Simulation summary

[DFT-PBEsol] rhombohedral BaPtAl2 (R3m): volume of the unit cell (hexagonal axes) = 297.5 Å³, number of atoms in the cell = 12
[DFT-PBEsol] rhombohedral GaAlN2 (R-3m): cell volume (hexagonal axes) = 106.2 Å³, number of atoms in the cell = 12, volume per atom = 8.851 Å³
[DFT-r2SCAN] tetragonal CoPd3Ni4 (I4/mmm): cell volume V (Z = 2) = 198.2 Å³
[r2SCAN+D3(BJ)] MoF6 (P-31m): volume of the unit cell = 95.28 Å³, number of formula units Z = 1
[PBE+U] cubic Mn3Cr4O6F6 (I-43m): conventional cell volume = 595.5 Å³, number of formula units Z = 2
[DFT-r2SCAN] orthorhombic YFe4Ge2 (Pnnm): unit-cell volume (Z = 2) = 211.1 Å³, volume per atom = 15.08 Å³
[DFT-r2SCAN] cubic RhCd (Pm-3m): cell volume = 32.58 Å³, number of atoms in the cell = 2
[PET-OMat-S (machine-learned potential)] hexagonal NbMoN2 (P-6): unit-cell volume (12 atoms) = 135.1 Å³, volume per atom = 11.26 Å³